r2SCAN meta-GGA gives Na2PdP [Cmcm] an electrons per atom (filled shells, Pd 4d) of 9.3, a band centre from the Fermi level (filled shells, Pd 4d) of -2.66 eV, an electrons per atom (filled shells, P 3p) of 4.2 and a band centre from the Fermi level (filled shells, P 3p) of -2.12 eV.
r2SCAN+rVV10 gives FeB-type HfSi [Pnma] a shear modulus of 106 GPa and a Young's modulus of 261 GPa.